## ordered In0.5Al0.5S (space group C2/m)
r²SCAN+rVV10 shifted to the HSE06 gap results
refractive index at 589 nm for light polarized nearly perpendicular to the ab plane: 2.74
refractive index for 589 nm light polarised at an angle of 3° to the b-axis: 3.00
refractive index at 589 nm for light polarized at 10° to a: 3.26

## RbNbSBr4 (space group C2)
r²SCAN+rVV10 shifted to the HSE06 gap results
refractive index at 589 nm for light polarized at 53° to a: 2.28
refractive index n for 589 nm light polarised at 33° to the c axis: 2.34
n (E ∥ b, λ = 589 nm): 2.43